DFT results

We ran r2SCAN+U+rVV10 on trigonal KAgMoCl6 (P-31c, No. 163) and found that its energy above hull (E_hull) is 62 meV atom⁻¹ and its density is 3.02 g/cm³.
We ran DFT-r2SCAN on Cs4PuF7 (C2/m) and found that its energy above hull (E_hull) is 73 meV atom⁻¹, its cohesion energy is 4.27 eV per atom, its density is 4.70 g/cm³ and its E_form (SOC) is -3.244 eV per atom.
We ran r2SCAN+rVV10 on tetragonal Ba8AuAs5 (I-4, No. 82) and found that its energy above hull (E_hull) is 0.0 meV atom⁻¹, its cohesion energy is 3.95 eV per atom, its density is 5.67 g/cm³ and its E_form (SOC) is -1.310 eV per atom.
We ran DFT-r2SCAN on orthorhombic La2BiAsO6 (Cmc21, No. 36) and found that its energy above hull (E_hull) is 114 meV atom⁻¹, its cohesion energy is 5.51 eV per atom, its density is 6.48 g/cm³ and its E_form (SOC) is -2.458 eV per atom.